{"formula": "Ag4CoAl5", "sg": "P4/mmm", "xc": "PBEsol", "volume [Å³ per atom]": 15.1}
{"formula": "LaRhP", "sg": "I41md", "case": "-2.4% uniaxial strain along [110]", "xc": "MACE-MPA-0 (machine-learned potential)", "volume [Å³ per atom]": 20.3}
{"formula": "tetragonal W2Al", "sg": "I4/mmm", "xc": "r²SCAN", "volume [Å³ per atom]": 15.6}
{"formula": "Zr4Zn2In", "sg": "Cc", "xc": "r²SCAN", "volume [Å³ per atom]": 20.6}
{"formula": "orthorhombic Sr2ZnPBi", "sg": "Cmc21", "xc": "PET-MAD-S 1.6+D3(BJ) (machine-learned potential)", "volume [Å³ per atom]": 28.3}
{"formula": "tetragonal LaIr2SiAs", "sg": "I4mm", "xc": "PET-OMAD-S (machine-learned potential)", "volume [Å³ per atom]": 17.7}
{"formula": "orthorhombic B4Al3Sb4As3", "sg": "Imm2", "xc": "PET-OMat-S (machine-learned potential)", "volume [Å³ per atom]": 20.7}
{"formula": "KCu2TcCl8", "sg": "P-1", "xc": "r2SCAN+U+rVV10", "volume [Å³ per atom]": 24.4}